DFT results

r2SCAN meta-GGA run on V5SiSb2 (I4/mcm, No. 140) finished: magnetic moment per formula unit = 0.00 μB
GGA-PBEsol run on Sc8Fe3Ru4 (Pm-3m, No. 221) finished: magnetic moment per formula unit = 2.07 μB